First-principles data

According to PBEsol+DMFT, Co4Fe3Pd (P-6m2) has a maximum PM-phase persistent d-shell moment of 1.748 μ_B, a largest instantaneous d-shell magnetic moment of 2.370 μ_B and a m*/m_band of 2.927.
According to r2SCAN meta-GGA, Ga2MgO4 (Cm, No. 8) has an average electron effective mass of 0.30 mₑ.